Formula; Space group; System; Method; Metastable (-1/-2) CTL above the VBM [eV]; Metastable (-2/-3) CTL above the VBM [eV]
ordered Hf₀.₅Zr₀.₅O₂; Pc; Sr–Y complex (Sr_Hf–Y_Zr), an ordered alloy; r²SCAN; 0.57; 0.50